DFT results

[DFT-r2SCAN] amorphous W59Cu41 (remark: a learned potential made the glass; this method failed its lab check): total thermal conductivity k (600 K) = 10.5 W/m·K
[DFT-r2SCAN] amorphous Ni50B40W10 (remark: a learned potential made the glass; this method failed its lab check): total thermal conductivity k (600 K) = 8.98 W/m·K
[DFT-r2SCAN] ZrAlCu glass (atomic ratio Zr:Al:Cu = 63:22:15) (remark: a learned potential made the glass; this method failed its lab check): total thermal conductivity k (100 K) = 1.83 W/m·K, total thermal conductivity k (150 K) = 2.59 W/m·K, total thermal conductivity k (200 K) = 3.32 W/m·K, total thermal conductivity k (250 K) = 4.03 W/m·K, total thermal conductivity k (400 K) = 6.14 W/m·K, total thermal conductivity k (500 K) = 7.58 W/m·K
[DFT-r2SCAN] MoSiB glass (atomic ratio Mo:Si:B = 62:10:28) (remark: a learned potential made the glass; this method failed its lab check): total thermal conductivity k (100 K) = 2.05 W/m·K, total thermal conductivity k (150 K) = 2.93 W/m·K, total thermal conductivity k (200 K) = 3.76 W/m·K, total thermal conductivity k (250 K) = 4.59 W/m·K, total thermal conductivity k (400 K) = 7.10 W/m·K, total thermal conductivity k (500 K) = 8.81 W/m·K
[DFT-r2SCAN] CuSi glass (atomic ratio Cu:Si = 61:39) (remark: a learned potential made the glass; some cells are partly ordered; this method failed its lab check): total thermal conductivity k (100 K) = 2.09 W/m·K, total thermal conductivity k (150 K) = 3.04 W/m·K, total thermal conductivity k (200 K) = 3.97 W/m·K, total thermal conductivity k (250 K) = 4.87 W/m·K, total thermal conductivity k (400 K) = 7.57 W/m·K, total thermal conductivity k (500 K) = 9.39 W/m·K